Calculations on tetragonal intermetallic Pd$_{14}$PtZn (P4/mmm, #123) with r2SCAN meta-GGA yield an avg. Bader charge (Pd) of -0.03 e, an avg. Bader charge (Pt) of -0.23 e and an avg. Bader charge (Zn) of 0.60 e. Calculations on orthorhombic intermetallic Sc$_{2}$Pt$_{5}$Au (Pbam, #55) with r2SCAN meta-GGA yield an avg. Bader charge (Sc) of 1.72 e, an avg. Bader charge (Pt) of -0.60 e and an avg. Bader charge (Au) of -0.45 e. Calculations on the 119Sn Mössbauer spectrum of InAlSnF6 (Cm) with r2SCAN+rVV10 yield an isomer shift (IS) at the Sn site relative to CaSnO$_{3}$ or SnO$_{2}$ of 3.87 mm/s, a Sn quadrupole splitting of 1.22 mm/s, an EFG V$_{zz}$ (Sn) of -14.7 ×10²¹ V/m² and an EFG asymmetry parameter η at the Sn site of 0.03. Calculations on orthorhombic ZrGe (zirconium germanide) (Pnma, #62) with G₀W₀@HSE06 with spin-orbit coupling yield an E$_{inv}$ (G0W0, negative for inverted bands) of -0.97 eV and a classification margin from one-shot GW of 0.97 eV. Calculations on monoclinic Nb$_{2}$PdTe$_{6}$ (niobium palladium telluride) (C2/m, #12) with r2SCAN+rVV10 yield a mean interband ε″ (800–2500 nm) of 13. Calculations on monoclinic Cs$_{2}$PaNpS$_{4}$ (cesium protactinium neptunium sulfide) (P2/m, #10) with r2SCAN+rVV10 yield a N(E$_{F}$) including spin-orbit coupling of 0.40 per eV per atom. With r2SCAN+rVV10, we obtain for monoclinic AsAu$_{2}$Ba$_{4}$P (P2/m, #10) (T/K = 300) a κ$_{lat}$ of 1.3 W/(m K), a phonon thermal conductivity of the isotopically pure crystal of 1.3 W/(m K), a lattice thermal conductivity of a polycrystal with 100 nm grains of 1.1 W/(m K), a lattice thermal diffusivity α$_{L}$ of 1.2 mm²/s, a constant-volume heat capacity of 1.12 MJ/(m³ K) and a heat-capacity-weighted relative anharmonic linewidth (% of phonon frequency) of 2.8. With r2SCAN with HSE06 band edges, we obtain for As on Ge's site in KGeH3 (P21/m) an E(-/+) - E$_{VBM}$ of 1.94 eV and an E$_{CBM}$ - E(-/+) of 1.17 eV. Calculations on K3PmSb2Te6 (C2/m) with r2SCAN+rVV10 yield a conduction-band density-of-states effective mass of 1.0 m₀, a N$_{c}$ at 300 K of 2.6e+19 cm^-3, a CB1–CB2 separation of 0.27 eV, a hole effective mass m$_{p}$* of 0.69 m₀, a DOS effective mass m*$_{DOS}$ (holes) of 3.6 m₀ and a N$_{v}$ at 300 K of 1.7e+20 cm^-3. With HSE06 hybrid DFT, we obtain for a N–F defect pair (N$_{\mathrm{O}}$–F$_{\mathrm{O}}$) in rutile GeO$_{2}$ (P4$_{2}$/mnm, #136) (remark: F_O–N_O(+6) may not be converged; the host may rearrange around F_O–N_O(+6)) a μ$_{spin}$(q = +6) of 0 μ_B. With GW (G₀W₀@r2SCAN), we obtain for kesterite-type Ag$_{2}$GeSe$_{4}$Zn a Z(VBM) of 0.75 and a Z$_{CBM}$ of 0.78. With r2SCAN meta-GGA, we obtain for monoclinic MnGe (manganese germanide) (C2/m, #12) a resistivity × MFP, worst axis of 55.3 ×10⁻¹⁶ Ω m². Calculations on NiCo3O8 (Cmc21) with HSE06 hybrid DFT yield a calculated band-gap energy of 1.89 eV. With r2SCAN+rVV10, we obtain for tetragonal SrMoO$_{4}$(001) deposited on cubic ZnS(100) a work of separation of 0.82 J m-2, a d$_{min}$ (film–substrate) of 2.16 Å and a dipole potential step across the interface of -1.00 eV. Calculations on tetragonal ordered HgS$_{0.5}$Se$_{0.5}$ (I4$_{1}$/amd, #141) (at 2 gigapascals) with r2SCAN meta-GGA yield a lowest optical phonon frequency at Γ (imaginary shown as negative) of 40.50 1/cm. With r2SCAN meta-GGA, we obtain for monoclinic LaGaTiO$_{5}$ (lanthanum gallium titanium oxide) (C2/c, #15) a per-atom electron population of the occupied La(5d) states of 1.1, an occupied La 5d band center relative to the valence band maximum of -2.55 eV, a per-atom electron population of the occupied La(4f) states of 0.2, an occupied La 4f band center relative to the valence band maximum of -1.60 eV, a per-atom electron population of the occupied Ga(4s) states of 0.5 and an occupied Ga 4s band center relative to the valence band maximum of -5.40 eV. Calculations on orthorhombic PdCu$_{5}$Ge$_{2}$ (palladium copper germanide) (Pbam, #55) with r2SCAN meta-GGA yield a per-atom electron population of the occupied Pd(4d) states of 9.3, an occupied Pd 4d band center relative to the Fermi level of -3.65 eV, a per-atom electron population of the occupied Cu(3d) states of 9.7, an occupied Cu 3d band center relative to the Fermi level of -3.25 eV, a per-atom electron population of the occupied Ge(4s) states of 1.6 and an occupied Ge 4s band center relative to the Fermi level of -9.10 eV. Calculations on rhombohedral BaAg$_{6}$Cl$_{12}$ (barium silver chloride) (R$\bar{3}$, #148) with HSE06 hybrid DFT yield a calculated band-gap energy of 0.00 eV. Calculations on monoclinic Ba$_{6}$SSe$_{2}$Te$_{3}$ (C2/m, #12) with r2SCAN+rVV10 yield a ratio of bulk to shear moduli (K/G) of 1.74, a P-wave velocity V$_{P}$ of 3.62 km/s, a sound velocity v$_{T}$ (shear mode) of 2.07 km/s, an average sound velocity of 2.30 km/s, a T$_{Debye}$ of 202 K and a lower limit of lattice thermal conductivity of 0.38 W/(m K). Calculations on LaYMo2C3 (Cm) with r2SCAN meta-GGA yield a density of electronic states at ε$_{F}$ of 0.49 per eV per atom. Calculations on rhombohedral Cl$_{6}$RbTe (R$\bar{3}$m, #166) with r2SCAN+rVV10 yield a volume of 28.7 A^3/atom. Calculations on monoclinic intermetallic Ag$_{4}$Zn$_{2}$Al$_{5}$ (C2/m, #12) with r2SCAN meta-GGA yield an EFG V$_{zz}$ (Zn) of 1.93 ×10²¹ V/m², an EFG asymmetry parameter η at the Zn site of 0.36, a Zn quadrupolar coupling constant C$_{Q}$ (absolute value) of 5.70 MHz and a maximum zinc nuclear quadrupole resonance (NQR) frequency of 1.67 MHz. With r2SCAN+rVV10, we obtain for cubic Ca$_{2}$AuSb (calcium gold antimonide) (Fm$\bar{3}$m, #225) an avg. Bader charge (Ca) of 1.40 e, an avg. Bader charge (Au) of -1.22 e and an avg. Bader charge (Sb) of -1.58 e. Calculations on orthorhombic intermetallic Cs$_{2}$ZrBi$_{2}$ (Ibam, #72) with HSE06 hybrid DFT yield a calculated minimum direct band gap of 0.73 eV, a calculated E$_{gap}$ with SO coupling of 0.55 eV and a calculated SOC-corrected minimum direct gap of 0.63 eV.